Simulation summary

* TaRuRhTi (space group P4mm): PET-OMat-S (machine-learned potential) unit cell volume 61.56 Å³, number of atoms in the cell 4
* In2AuCoSb2 (space group R-3m): r²SCAN+rVV10 unit cell volume (hexagonal axes, 18 atoms) 396.3 Å³